DFT results

formula & symmetry & system & functional & refractive index at 589 nm, if that lies below the direct gap & birefringence at 589 nm, if that lies below the direct gap \\
\hline
Na$_{2}$HfF$_{6}$ & P$\bar{3}$1m & gap: own, wavelength: 589, thickness: 500 & r2SCAN with independent particles and r2SCAN's gap, at 589 nm & 1.47 & 0.004 \\